Calculated properties

At the r²SCAN level, ZnZrSb$_2$ (P4/mmm) shows a free-carrier plasma energy without interband screening of 5.31 eV, a smallest eigenvalue of the unscreened plasma frequency tensor of 4.85 eV, a lowest volume plasmon energy E$_p$ of 16.15 eV, a plasmonic quality factor −ε$_1$/ε$_2$ at 633 nm of 0.16, a solar absorptance of an opaque sample of 37 % and a visible light transmission (VLT) through a 10 nm film of 18 %. At the r²SCAN level, Rh$_2$NiTa (P4/mmm) shows a free-carrier plasma energy without interband screening of 4.27 eV, a smallest eigenvalue of the unscreened plasma frequency tensor of 3.80 eV, a lowest volume plasmon energy E$_p$ of 9.77 eV, a solar absorptance of an opaque sample of 41 %, a visible light transmission (VLT) through a 10 nm film of 9 % and a spectral width of the hyperbolic regime of 0.00 eV. According to r²SCAN, Zn$_8$Rh$_2$Ni (Immm) has a free-carrier plasma energy without interband screening of 5.09 eV, a smallest eigenvalue of the unscreened plasma frequency tensor of 3.72 eV, a lowest volume plasmon energy E$_p$ of 13.60 eV, a plasmonic quality factor −ε$_1$/ε$_2$ at 633 nm of 0.30, a solar absorptance of an opaque sample of 37 % and a visible light transmission (VLT) through a 10 nm film of 28 %. At the r²SCAN level, In$_2$AgLa$_8$ (Immm) shows a free-carrier plasma energy without interband screening of 2.39 eV, a smallest eigenvalue of the unscreened plasma frequency tensor of 2.27 eV, a lowest volume plasmon energy E$_p$ of 10.49 eV, a plasmonic quality factor −ε$_1$/ε$_2$ at 633 nm of 0.39, a solar absorptance of an opaque sample of 35 % and a visible light transmission (VLT) through a 10 nm film of 22 %. At the r²SCAN level, Zn$_4$ScSr (P6/mmm) shows a free-carrier plasma energy without interband screening of 3.93 eV, a smallest eigenvalue of the unscreened plasma frequency tensor of 2.47 eV, a lowest volume plasmon energy E$_p$ of 11.57 eV, a plasmonic quality factor −ε$_1$/ε$_2$ at 633 nm of 0.30, a solar absorptance of an opaque sample of 44 % and a visible light transmission (VLT) through a 10 nm film of 32 %. At the r²SCAN level, TcRe (P$\bar{6}$m2) shows a free-carrier plasma energy without interband screening of 7.46 eV, a smallest eigenvalue of the unscreened plasma frequency tensor of 7.28 eV, a lowest volume plasmon energy E$_p$ of 10.80 eV, a solar absorptance of an opaque sample of 32 %, a visible light transmission (VLT) through a 10 nm film of 13 % and a spectral width of the hyperbolic regime of 0.00 eV. At the r²SCAN level, Fe$_3$Ti (Cmcm) shows a free-carrier plasma energy without interband screening of 4.70 eV, a smallest eigenvalue of the unscreened plasma frequency tensor of 4.46 eV, a lowest volume plasmon energy E$_p$ of 7.36 eV, a solar absorptance of an opaque sample of 43 %, a visible light transmission (VLT) through a 10 nm film of 21 % and a spectral width of the hyperbolic regime of 0.00 eV. At the r²SCAN level, Cu$_3$PtSc$_4$ (R$\bar{3}$m) shows a free-carrier plasma energy without interband screening of 4.49 eV, a lowest volume plasmon energy E$_p$ of 12.98 eV, a plasmonic quality factor −ε$_1$/ε$_2$ at 633 nm of 0.62, a solar absorptance of an opaque sample of 40 %, a visible light transmission (VLT) through a 10 nm film of 55 % and a spectral width of the hyperbolic regime of 0.00 eV. According to r²SCAN, Au$_4$ScY$_3$ (P4/mmm) has a free-carrier plasma energy without interband screening of 5.12 eV, a smallest eigenvalue of the unscreened plasma frequency tensor of 4.53 eV, a lowest volume plasmon energy E$_p$ of 12.16 eV, a plasmonic quality factor −ε$_1$/ε$_2$ at 633 nm of 0.54, a solar absorptance of an opaque sample of 39 % and a visible light transmission (VLT) through a 10 nm film of 54 %. According to r²SCAN, Sn$_4$Ir$_3$RhBa$_2$ (P$\bar{4}$m2) has a free-carrier plasma energy without interband screening of 3.31 eV, a smallest eigenvalue of the unscreened plasma frequency tensor of 1.73 eV, a lowest volume plasmon energy E$_p$ of 11.90 eV, a plasmonic quality factor −ε$_1$/ε$_2$ at 633 nm of 0.12, a solar absorptance of an opaque sample of 41 % and a visible light transmission (VLT) through a 10 nm film of 30 %. According to r²SCAN, IrRuYP$_2$ (I$\bar{4}$m2) has a free-carrier plasma energy without interband screening of 4.51 eV, a smallest eigenvalue of the unscreened plasma frequency tensor of 3.88 eV, a lowest volume plasmon energy E$_p$ of 20.03 eV, a solar absorptance of an opaque sample of 47 %, a visible light transmission (VLT) through a 10 nm film of 30 % and a spectral width of the hyperbolic regime of 0.00 eV. According to r²SCAN, CoMnCrGe (F$\bar{4}$3m) has a free-carrier plasma energy without interband screening of 2.68 eV, a lowest volume plasmon energy E$_p$ of 18.32 eV, a solar absorptance of an opaque sample of 53 %, a visible light transmission (VLT) through a 10 nm film of 18 % and an average interband ε₂ between 800 and 2500 nm of 13. According to r²SCAN, Ir$_3$Nb$_2$Ti (Cmmm) has a free-carrier plasma energy without interband screening of 5.44 eV, a smallest eigenvalue of the unscreened plasma frequency tensor of 4.26 eV, a lowest volume plasmon energy E$_p$ of 13.03 eV, a solar absorptance of an opaque sample of 39 %, a visible light transmission (VLT) through a 10 nm film of 13 % and a spectral width of the hyperbolic regime of 0.00 eV. According to r²SCAN, AlCoSi (F$\bar{4}$3m) has a free-carrier plasma energy without interband screening of 6.81 eV, a lowest volume plasmon energy E$_p$ of 2.89 eV, an above-plasmon transparency window width of 0.00 eV, a plasmonic quality factor −ε$_1$/ε$_2$ at 633 nm of 0.77, a solar absorptance of an opaque sample of 34 % and a visible light transmission (VLT) through a 10 nm film of 38 %. According to r²SCAN, Y12Pd6Al (Im-3) has a free-carrier plasma energy without interband screening of 1.42 eV, a lowest volume plasmon energy E$_p$ of 11.89 eV, a plasmonic quality factor −ε$_1$/ε$_2$ at 633 nm of 0.19, a solar absorptance of an opaque sample of 42 %, a visible light transmission (VLT) through a 10 nm film of 29 % and an average interband ε₂ between 800 and 2500 nm of 41. At the r²SCAN level, Cu2PdTe2Se (C2/m) shows a free-carrier plasma energy without interband screening of 2.40 eV, a smallest eigenvalue of the unscreened plasma frequency tensor of 1.02 eV, a lowest volume plasmon energy E$_p$ of 16.42 eV, a plasmonic quality factor −ε$_1$/ε$_2$ at 633 nm of 0.45, a solar absorptance of an opaque sample of 46 % and a visible light transmission (VLT) through a 10 nm film of 41 %. At the r²SCAN level, FeCrVSi (F$\bar{4}$3m) shows a free-carrier plasma energy without interband screening of 2.83 eV, a lowest volume plasmon energy E$_p$ of 9.69 eV, a solar absorptance of an opaque sample of 45 %, a visible light transmission (VLT) through a 10 nm film of 10 % and an average interband ε₂ between 800 and 2500 nm of 20. According to r²SCAN, Zn$_3$Ag$_8$Ba$_3$ (Immm) has a free-carrier plasma energy without interband screening of 3.60 eV, a smallest eigenvalue of the unscreened plasma frequency tensor of 3.05 eV, a lowest volume plasmon energy E$_p$ of 7.72 eV, a plasmonic quality factor −ε$_1$/ε$_2$ at 633 nm of 0.76, a solar absorptance of an opaque sample of 32 % and a visible light transmission (VLT) through a 10 nm film of 33 %. According to r²SCAN, AuPtBa$_2$ (P2$_1$/m) has a free-carrier plasma energy without interband screening of 3.73 eV, a smallest eigenvalue of the unscreened plasma frequency tensor of 3.31 eV, a lowest volume plasmon energy E$_p$ of 8.32 eV, a solar absorptance of an opaque sample of 58 %, a visible light transmission (VLT) through a 10 nm film of 37 % and a spectral width of the hyperbolic regime of 0.00 eV. At the r²SCAN level, CuZnIn2 (Amm2) shows a free-carrier plasma energy without interband screening of 8.82 eV, a smallest eigenvalue of the unscreened plasma frequency tensor of 8.08 eV, a lowest volume plasmon energy E$_p$ of 11.58 eV, a plasmonic quality factor −ε$_1$/ε$_2$ at 633 nm of 1.3, a solar absorptance of an opaque sample of 17 % and a visible light transmission (VLT) through a 10 nm film of 14 %. At the r²SCAN level, Ag$_6$MgSr$_2$ (P$\bar{3}$m1) shows a free-carrier plasma energy without interband screening of 4.68 eV, a lowest volume plasmon energy E$_p$ of 8.04 eV, a plasmonic quality factor −ε$_1$/ε$_2$ at 633 nm of 1.8, a solar absorptance of an opaque sample of 21 %, a visible light transmission (VLT) through a 10 nm film of 42 % and a spectral width of the hyperbolic regime of 0.00 eV. According to r²SCAN, PdRhZr$_2$ (Pmc2$_1$) has a free-carrier plasma energy without interband screening of 3.02 eV, a smallest eigenvalue of the unscreened plasma frequency tensor of 2.75 eV, a lowest volume plasmon energy E$_p$ of 14.41 eV, a solar absorptance of an opaque sample of 44 %, a visible light transmission (VLT) through a 10 nm film of 24 % and a spectral width of the hyperbolic regime of 0.00 eV. According to r²SCAN, AlIn$_2$Ag$_4$Sr (R$\bar{3}$m) has a free-carrier plasma energy without interband screening of 5.51 eV, a smallest eigenvalue of the unscreened plasma frequency tensor of 2.72 eV, a lowest volume plasmon energy E$_p$ of 9.64 eV, a plasmonic quality factor −ε$_1$/ε$_2$ at 633 nm of 0.62, a solar absorptance of an opaque sample of 30 % and a visible light transmission (VLT) through a 10 nm film of 22 %. According to r²SCAN, Hf2Pt9Ge (P4/mmm) has a free-carrier plasma energy without interband screening of 1.80 eV, a smallest eigenvalue of the unscreened plasma frequency tensor of 1.47 eV, a lowest volume plasmon energy E$_p$ of 23.52 eV, a solar absorptance of an opaque sample of 43 %, a visible light transmission (VLT) through a 10 nm film of 13 % and a spectral width of the hyperbolic regime of 0.00 eV.